## Hf2S5 (P2_1/m, No. 11)
the RPA on the rivals' mixture (on r²SCAN's orbitals) results
energy above the rivals' mixture by the RPA: 8 meV per atom